Crystal & Symmetry & Functional & Average distance from Se to its 3 nearest neighbors [Å] & Average distance from Te to its 3 nearest neighbors [Å] \\
\hline
Ba2Cu2STeSe & Cm, #8 & r2SCAN & 2.539 & 2.695 \\